Calculations on rhombohedral MgNi₄Ga₃ (R3̄m) with SevenNet-l3i5 (machine-learned potential) yield a volume of the unit cell (hexagonal axes) of 304.4 Å³, a number of formula units Z of 3 and a volume per atom of 12.68 Å³.
Calculations on tetragonal LiCuI₂ (I4̄2d) with DFT (r2SCAN) yield a volume of the unit cell (Z = 4) of 478.7 Å³.
Calculations on tetragonal Ti₂NbNi (P4/mmm) with DFT (r2SCAN) yield a volume of the unit cell (4 atoms) of 61.27 Å³ and a volume per atom of 15.32 Å³.
Calculations on ZnSnO2 (P4/nmm) with PBE+D3(BJ) yield a volume of the unit cell of 118.7 Å³ and a number of formula units Z of 2.
Calculations on rhombohedral Li₂SrZn₂Ge₂ (R3̄m) with DFT (r2SCAN) yield a volume of the unit cell (hexagonal axes) of 407.2 Å³ and a number of formula units Z of 3.
Calculations on rhombohedral Sc₃Rh₄Hg (R3̄m) with DFT (r2SCAN) yield a volume of the unit cell (hexagonal axes, Z = 3) of 394.3 Å³.
With DFT (PBE), we obtain for hexagonal Na₈InHg₃Pb₄ (P6̄m2) a volume of the unit cell of 487.5 Å³, a number of formula units Z of 1 and a volume per atom of 30.47 Å³.
Calculations on tetragonal Ba₃ZnON₂ (P4/mmm) with r2SCAN+rVV10 yield a volume of the unit cell (Z = 1) of 152.3 Å³.
With DFT (PBE), we obtain for trigonal YScAlN₃ (P3m1) a volume of the unit cell (6 atoms) of 69.33 Å³.
With MS-PBEl, we obtain for ZrTiGe (I4/mmm) a volume of the unit cell (Z = 4) of 216.9 Å³.
With DFT (r2SCAN), we obtain for cubic Au₃PS₄ (P4̄3m) a volume of the unit cell (8 atoms) of 169.1 Å³.
Calculations on trigonal Hf₅S₂Se₄Te₄ (P3m1) with rev-vdW-DF2 yield a volume of the unit cell (15 atoms) of 392.9 Å³.
With DFT (r2SCAN), we obtain for tetragonal BaRh₂P₂ (I4/mmm) a volume of the unit cell of 198.3 Å³ and a number of atoms in the cell of 10.
With vdW-DF3-opt2, we obtain for Sr2AuSb (Fm-3m) a volume of the unit cell (16 atoms) of 474.9 Å³.
With SevenNet-l3i5 (machine-learned potential), we obtain for trigonal HfTiVN₃ (P3m1) a volume of the unit cell of 59.53 Å³ and a number of atoms in the cell of 6.
With optB88-vdW, we obtain for trigonal PbSiP₂ (P3m1) a volume of the unit cell of 108.6 Å³, a number of atoms in the cell of 4 and a volume per atom of 27.14 Å³.